Simulation summary

crystal & symmetry & method & elastic constant (C11) [GPa] & elastic constant (C12) [GPa] & elastic constant (C44) [GPa] \\
\hline
half-Heusler HfRhAs & F-43m & r2SCAN & 226 & 135 & 75.2 \\